DFT results

DFT-r2SCAN gives the Ba-Pd-Zn compound Ba2Pd2Zn (space group #71) an imaginary part of the interband dielectric function at 0.5 eV of 31, an imaginary part of the interband dielectric function at 0.75 eV of 28, an imaginary part of the interband dielectric function at 1 eV of 22, an imaginary part of the interband dielectric function at 1.25 eV of 19, an imaginary part of the interband dielectric function at 1.5 eV of 13 and an imaginary part of the interband dielectric function at 2 eV of 11.